Simulation summary

With r2SCAN meta-GGA, we obtain for rhombohedral LiCe₃Pa₃S₈ [R3̄m, No. 166] a spin polarization of the current of -55 %.

With r2SCAN+rVV10, we obtain for TiV2Se4S2 [P3m1] a spin polarization of the current of 34 %.

Calculations on rhombohedral Cs₂ScV₃F₁₂ [R3̄m, No. 166] with r2SCAN+U yield a spin polarization of the current of 100 %.